With r2SCAN meta-GGA, we obtain for TiY in contact with a-ZrO2 (remark: a learned potential made the glass) a vacuum work function of the separated metal slab of 3.14 eV and a W_sep (unrelaxed) of 4.76 J/m². With r2SCAN meta-GGA, we obtain for largely disordered Ti3Ni in contact with a-HfSiO4, with 4.5 interfacial O atoms per nm² (remark: a learned potential made the glass) a vacuum work function of the separated metal slab of 3.647 eV. With r2SCAN meta-GGA, we obtain for largely disordered Zr3Sr in contact with a-Al2O3, with 2 interfacial O atoms per nm² (remark: a learned potential made the glass) a vacuum work function of the separated metal slab of 2.842 eV and a W_sep (unrelaxed) of 3.099 J/m². With r2SCAN meta-GGA, we obtain for crystalline Al on amorphous ZrO2 with 2 O/nm² between them (remark: a learned potential made the glass) a vacuum work function of the separated metal slab of 4.470 eV and a W_sep (unrelaxed) of 3.003 J/m². With r2SCAN meta-GGA, we obtain for crystalline NbVN2 on amorphous HfSiO4 with 4.5 O/nm² between them (remark: a learned potential made the glass) a vacuum work function of the separated metal slab of 5.576 eV. Calculations on Tc3Al on amorphous ZrO2 with r2SCAN meta-GGA (remark: a learned potential made the glass) yield a vacuum work function of the separated metal slab of 4.21 eV and a W_sep (unrelaxed) of 2.43 J/m². Calculations on MnTi in contact with a-HfO2 with r2SCAN meta-GGA (remark: a learned potential made the glass) yield a vacuum work function of the separated metal slab of 3.51 eV and a W_sep (unrelaxed) of 3.53 J/m². Calculations on largely disordered IrLu in contact with a-HfO2 with r2SCAN meta-GGA (remark: a learned potential made the glass) yield a vacuum work function of the separated metal slab of 3.045 eV and a W_sep (unrelaxed) of 4.266 J/m². With r2SCAN meta-GGA, we obtain for crystalline Pt3Ir in contact with a-ZrO2, with 2 interfacial O atoms per nm² (remark: a learned potential made the glass) a vacuum work function of the separated metal slab of 6.164 eV and a W_sep (unrelaxed) of 2.033 J/m². Calculations on crystalline zinc in contact with a-Al2O3, with 2 interfacial O atoms per nm² with r2SCAN meta-GGA (remark: a learned potential made the glass) yield a vacuum work function of the separated metal slab of 4.770 eV and a W_sep (unrelaxed) of 1.977 J/m².